First-principles data

AlCWZr (No. 187) / PET-OMAD-S (machine-learned potential) / volume of the unit cell 117.3 Å³ / number of atoms in the cell 8
Pd7Te (No. 225) / r2SCAN+rVV10 / volume of the unit cell 495.7 Å³ / number of formula units Z 4 / volume per atom 15.49 Å³
2H-Se2W / rev-vdW-DF2 / volume of the unit cell (6 atoms) 123.7 Å³ / volume per atom 20.61 Å³
α-LiNOSi / PBE / volume of the unit cell 160.7 Å³ / number of atoms in the cell 16